Simulation summary

Calculations on BaAg5Sn7 in Imm2 with r2SCAN yield a Fermi-level density of states g(EF) in the presence of SOC of 0.33 per eV per atom. With r2SCAN, we obtain for tetragonal Heusler FeRh2Sb a Fermi-level density of states g(EF) in the presence of SOC of 0.48 per eV per atom. Calculations on tetragonal Ru2CoTa in P4/mmm, #123 with r2SCAN yield a Fermi-level density of states g(EF) in the presence of SOC of 0.92 per eV per atom and a cohesive energy with SOC of 6.26 eV per atom. With r2SCAN, we obtain for cubic PtCo4Mo in F-43m, #216 a Fermi-level density of states g(EF) in the presence of SOC of 1.18 per eV per atom. Calculations on RhPdCuSb in F-43m with r2SCAN yield a Fermi-level density of states g(EF) in the presence of SOC of 0.56 per eV per atom. Calculations on tetragonal FeCuAtO6 in P4_2nm, #102 with r2SCAN+U yield a Fermi-level density of states g(EF) in the presence of SOC of 0.18 per eV per atom. Calculations on orthorhombic Sn3CaTe4 in Cmmm, #65 with r2SCAN+rVV10 yield a Fermi-level density of states g(EF) in the presence of SOC of 0.001 per eV per atom. Calculations on orthorhombic Pt3Co in Cmmm, #65 with r2SCAN yield a Fermi-level density of states g(EF) in the presence of SOC of 0.68 per eV per atom and a cohesive energy with SOC of 5.11 eV per atom. Calculations on Pt3Te2 in R32 with r2SCAN yield a Fermi-level density of states g(EF) in the presence of SOC of 0.31 per eV per atom. Calculations on cubic GaNb6Ta in Pm-3, #200 with r2SCAN yield a Fermi-level density of states g(EF) in the presence of SOC of 0.76 per eV per atom. Calculations on NbV2Te6 in C2/m with r2SCAN+rVV10 yield a Fermi-level density of states g(EF) in the presence of SOC of 0.31 per eV per atom. Calculations on Au2ZrTe3 in P21/m with r2SCAN+rVV10 yield a Fermi-level density of states g(EF) in the presence of SOC of 0.12 per eV per atom. Calculations on monoclinic Nb2TaC3 in C2/m, #12 with r2SCAN yield a Fermi-level density of states g(EF) in the presence of SOC of 0.32 per eV per atom and a cohesive energy with SOC of 7.83 eV per atom. With r2SCAN, we obtain for monoclinic Cr2AlTl2S6 in C2/m, #12 a Fermi-level density of states g(EF) in the presence of SOC of 0.24 per eV per atom. With r2SCAN, we obtain for hexagonal Bi2NiTi6 in P-62m, #189 a Fermi-level density of states g(EF) in the presence of SOC of 0.49 per eV per atom. With r2SCAN, we obtain for hexagonal Sn6Fe6Hf in P6/mmm, #191 a Fermi-level density of states g(EF) in the presence of SOC of 0.25 per eV per atom. Calculations on orthorhombic SnLaH in Cmcm, #63 with r2SCAN yield a Fermi-level density of states g(EF) in the presence of SOC of 0.23 per eV per atom. Calculations on VPdPt6 in P4/mmm with r2SCAN yield a Fermi-level density of states g(EF) in the presence of SOC of 1.14 per eV per atom. Calculations on hexagonal SnFeZr in P-62m, #189 with r2SCAN yield a Fermi-level density of states g(EF) in the presence of SOC of 0.45 per eV per atom. Calculations on monoclinic RhOsTh4Te2 in P2/m, #10 with r2SCAN+rVV10 yield a Fermi-level density of states g(EF) in the presence of SOC of 0.55 per eV per atom. With r2SCAN, we obtain for orthorhombic Pt7Ni5 in Cmmm, #65 a Fermi-level density of states g(EF) in the presence of SOC of 1.06 per eV per atom and a cohesive energy with SOC of 4.98 eV per atom. With r2SCAN, we obtain for hexagonal SnGaTi4 in P-6m2, #187 a Fermi-level density of states g(EF) in the presence of SOC of 0.61 per eV per atom. With r2SCAN+rVV10, we obtain for monoclinic PuCuTlSe2S in P2_1/m, #11 a Fermi-level density of states g(EF) in the presence of SOC of 0.44 per eV per atom. Calculations on monoclinic Hg4Br in C2/m, #12 with r2SCAN+rVV10 yield a Fermi-level density of states g(EF) in the presence of SOC of 0.23 per eV per atom. Calculations on Cu4Au5Al in P4/mmm with r2SCAN yield a Fermi-level density of states g(EF) in the presence of SOC of 0.28 per eV per atom. With r2SCAN, we obtain for rhombohedral ZnAgPt2 in R-3m, #166 a Fermi-level density of states g(EF) in the presence of SOC of 0.46 per eV per atom. With r2SCAN, we obtain for orthorhombic InAu3Mg2La3 in Amm2, #38 a Fermi-level density of states g(EF) in the presence of SOC of 0.66 per eV per atom. With r2SCAN, we obtain for tetragonal Sn4IrLi in I4/mcm, #140 a Fermi-level density of states g(EF) in the presence of SOC of 0.19 per eV per atom. Calculations on Ta3NbCo2 in Fmm2 with r2SCAN yield a Fermi-level density of states g(EF) in the presence of SOC of 0.82 per eV per atom and a cohesive energy with SOC of 6.53 eV per atom. Calculations on tetragonal Ru2YbSi2 in I4/mmm, #139 with r2SCAN yield a Fermi-level density of states g(EF) in the presence of SOC of 1.77 per eV per atom. Calculations on orthorhombic Zn5Pt6Ge in Immm, #71 with r2SCAN yield a Fermi-level density of states g(EF) in the presence of SOC of 0.27 per eV per atom. With r2SCAN+rVV10, we obtain for rhombohedral VTa2Se2S4 in R3m, #160 a Fermi-level density of states g(EF) in the presence of SOC of 0.39 per eV per atom.